Calculated properties

Compound  Space group  Theory  Remark  Result
trigonal As2 S9 Sb1 Tl9  P3m1, #156  DFT-PBE  -  unit-cell volume (21 atoms) 623.3 Å³; volume per atom 29.68 Å³
monoclinic yttrium copper selenide (YCuSe₂)  P2/m, #10  hybrid DFT (HSE06)  -  cell volume 187.5 Å³; number of formula units Z 2; volume per atom 23.44 Å³
wurtzite zinc oxide  -  PET-OMAD-S (machine-learned potential)  -  volume of the conventional unit cell (Z = 2) 47.24 Å³
rhombohedral ordered Ge₀.₂₅Si₀.₇₅  R3m, #160  GFN1-xTB (tight binding)  -  cell volume (hexagonal axes, 12 atoms) 270.4 Å³
tetragonal Zr-V-Pb compound ZrVPb  I4/mmm, #139  hybrid DFT (HSE06)  -  conventional cell volume (12 atoms) 240.4 Å³
CdZn3S2Te2  P-4m2  DFT (LDA)  -  conventional cell volume 195.0 Å³; number of formula units Z 1
hexagonal Ni-Mn compound NiMn  P-6m2, #187  r²SCAN+rVV10  not the ground state; doubtful  unit cell volume (Z = 1) 20.55 Å³
monoclinic Ga1 S2 Sc4 Se1  P2/m, #10  SevenNet-l3i5 (machine-learned potential)  -  cell volume (8 atoms) 156.9 Å³; volume per atom 19.61 Å³